CaB4S7 (Pmn2_1), B-site vacancy, Wyck. 4b, frac. coords. 0.25 0.17 0.39 by HSE06 -> triple donor level (+3/+2) above Ev 0.33 eV, triple donor level (+3/+2) below Ec 3.44 eV, double donor level (+2/+1) above Ev 0.55 eV, double donor level (+2/+1) below Ec 3.23 eV, transition level (+1/−1) above Ev 1.02 eV, transition level (+1/−1) below Ec 2.75 eV
Fe3CoGa (R-3m), double counting: fixed, bands: r2scan, kelvin: 600 by r2SCAN+DMFT at 600 K with a fixed double counting, paramagnetic -> DMFT spectral gap in the paramagnetic state 0.0 eV, long-time μ_loc (DMFT) 2.53 μB, largest single-axis instantaneous local moment from dynamical mean-field theory 2.75 μB
SbAsTe3 (C2/m) by HSE06+SOC -> intrinsic σ/τ along the most conductive axis at 300 K 0.0049 ×10¹⁸ per Ω m s, intrinsic σ/τ along the most conductive axis at 600 K 0.38 ×10¹⁸ per Ω m s, intrinsic σ/τ along the most conductive axis at 900 K 2.1 ×10¹⁸ per Ω m s, undoped electrical conductivity normalised by relaxation time τ (second principal axis, 300 K) 0.0030 ×10¹⁸ per Ω m s, undoped electrical conductivity normalised by relaxation time τ (second principal axis, 600 K) 0.25 ×10¹⁸ per Ω m s, undoped electrical conductivity normalised by relaxation time τ (second principal axis, 900 K) 1.6 ×10¹⁸ per Ω m s
hexagonal ZnIn2S4 (P-3m1) by r2SCAN+rVV10 and r2SCAN -> effective longitudinal optical phonon frequency 32 meV
Y2RhSn (P2_1/m) by r2SCAN -> elastic tensor component C46 7.2 GPa
ordered Ta0.5Nb0.5Pd3 (Pmm2) by r2SCAN -> real relative permittivity (n² − k²) at 633 nm 9.9, ε2 at 633 nm 31
K3MnRe2O9 (P-3m1) by r2SCAN+U -> EFG Vzz (Mn) -1.30 ×10²¹ V/m², electric field gradient asymmetry η at the manganese nucleus 0.00, magnitude of CQ(Mn) 10.4 MHz, highest NQR transition frequency for Mn 3.11 MHz, EFG Vzz (Re) 0.41 ×10²¹ V/m², electric field gradient asymmetry η at the rhenium nucleus 0.00
CuCd(AsO4)(OH) (Pnma) by r2SCAN -> energy above the hull (EAH) 0.0 meV per atom, E_coh per atom 3.93 eV atom⁻¹, density 5.57 g/cc
CaGa2As2 (R-3m), Ga vacancy, in the growth that favours it most by r2SCAN with HSE06 band edges (remark: further charges may be stable) -> formation energy with the Fermi level at midgap 0.59 eV
CsZr2(AsO4)3 (R-3c), at 300 K by r2SCAN -> phonon frequency at 50% of cumulative κ_lat (grain size 100 nm) 81 cm⁻¹
UVSe3 (Pnma), at 600 K by r2SCAN -> upper cut-off frequency enclosing 50% of the integrated spectral thermal conductivity κ(ω) 38 cm⁻¹, upper cut-off frequency enclosing 90% of the integrated spectral thermal conductivity κ(ω) 138 cm⁻¹
VNiSi3 (P2/m) by PBEsol -> density 4.711 g/cc, ⟨dNN⟩ 2.244 Å, lattice parameter a 3.796 Å, unit-cell parameter b 3.542 Å, lattice parameter c 10.34 Å, conventional unit-cell parameter β 100.6 degrees